{"compound": "sigma-Ta2Al", "system": "+3.6% biaxial strain in the (110) plane", "method": "GGA-PBEsol", "average volume per atom [Å³/atom]": 17.5}
{"compound": "CuPdO3", "space_group": "#2", "method": "r²SCAN", "average volume per atom [Å³/atom]": 10.5}